We ran r²SCAN on trigonal CdAm6Si2S14 (P3, no. 143) and found that its plasma energy ħω_p is 0.24 eV, its rms band velocity at the Fermi level is 0.39 ×10⁵ m/s, its resistivity–mean free path product (ρλ) is 377 ×10⁻¹⁶ Ω m², its min. plasma freq. is 0.17 eV, its max. plasma freq. is 0.34 eV and its resistivity × MFP along the best axis is 218 ×10⁻¹⁶ Ω m².
We ran r²SCAN on beta-cadmium uranate and found that its vibrational frequency with the highest IR intensity is 597 cm^-1, its IR intensity of the most intense mode is 2162 km/mol, its ΣI_IR is 5775 km/mol and its highest longitudinal-optic (LO) polar mode frequency is 795 cm^-1.
We ran r2SCAN+rVV10 on monoclinic K2CdSeS (P21/m, no. 11) and found that its electron effective mass is 0.29 mₑ.
When trigonal Gd2SnAt2 (P-3m1, no. 164) is calculated with r2SCAN+rVV10, the χ (monolayer) is 3.98 eV, the layer thickness between outermost atomic planes is 7.49 Å, the monolayer strain on release from the crystal is 0.0 %, the layer-to-layer distance in the crystal is 10.98 Å and the shortest interatomic distance between layers is 4.32 Å.
When cubic Sr3ThFe4Sn12 (Pm-3n, no. 223) (double counting: fixed, bands: pbesol, kelvin: 600) is calculated with PBEsol+DMFT at 600 K with a fixed double counting, paramagnetic, the calculated paramagnetic-phase band gap from dynamical mean-field theory is 0.0 eV, the DFT+DMFT mass enhancement factor is 2.03, the DMFT Sommerfeld coefficient Cel/T per formula unit is 53.5 mJ/(mol K²), the maximum persistent local magnetic moment along one axis in the paramagnetic state (DMFT) is 1.07 Bohr magnetons and the maximum instantaneous local moment along a single axis (DMFT) is 2.00 Bohr magnetons.
When cubic MgCo (Fd-3m, no. 227) is calculated with r²SCAN, the magnetic moment is 0.8 μB/atom.
We ran PBEsol on Mn2PtGe (P4/mmm) (-3.6% uniaxial strain along [100], other dimensions held) and found that its magnetic moment is 1.2 μB/atom.
We ran r2SCAN+rVV10 on BaBS3 (P1) and found that its magnetic moment is 0.0 μB/atom.
When rhombohedral AuSn2 (R-3m, no. 166) is calculated with r²SCAN, the reflection dip wavelength λ_dip is 420 nm and the reflectivity at the dip wavelength is 58 %.
When ScAg/4H-SiC (000-1) is calculated with r²SCAN, the interfacial energy γ is 0.92 J m⁻².
We ran r²SCAN on Zr5Co2Ir (I4/mcm) and found that its imaginary part of the interband dielectric function at 0.5 eV is 86, its imaginary part of the interband dielectric function at 0.75 eV is 67, its imaginary part of the interband dielectric function at 1 eV is 50, its imaginary part of the interband dielectric function at 1.25 eV is 41, its imaginary part of the interband dielectric function at 1.5 eV is 32 and its imaginary part of the interband dielectric function at 2 eV is 25.
We ran r2SCAN+rVV10 on monoclinic potassium hydrogen carbonate (KHCO3) (P21/c, no. 14) and found that its H–O nearest-neighbor distance is 1.02 Å, its C–O nearest-neighbor distance is 1.25 Å and its K–O nearest-neighbor distance is 2.67 Å.
When cubic Li2CuSb (F-43m, no. 216) is calculated with r²SCAN, the powder d_eff is 118 pm/V, the max. d_SHG (all polarizations parallel) is 161 pm/V, the index of refraction (n) is 3.826 and the Miller's rule coefficient Δ is 0.046 pm/V.
We ran DD-RSH-CAM on chlorine at the oxygen position in X2-yttrium monosilicate (C2/c, no. 15) (at (0.09, 0.5, 0.14), Wyckoff 8f) and found that its (+1/-1) defect level above the top of the valence band is 6.05 eV and its (+1/-1) defect level below the bottom of the conduction band is 2.20 eV.
We ran r²SCAN on tetragonal SrRuRhP2 (I-4m2, no. 119) and found that its plasma energy ħω_p is 3.61 eV, its rms band velocity at the Fermi level is 5.50 ×10⁵ m/s, its resistivity–mean free path product (ρλ) is 22.3 ×10⁻¹⁶ Ω m², its min. plasma freq. is 2.22 eV, its max. plasma freq. is 4.14 eV and its resistivity × MFP along the best axis is 17.5 ×10⁻¹⁶ Ω m².
When ReO3-type scandium trifluoride is calculated with r²SCAN, the elastic stiffness C11 is 258 GPa, the elastic stiffness C12 is 18.8 GPa and the elastic stiffness C44 is 18.9 GPa.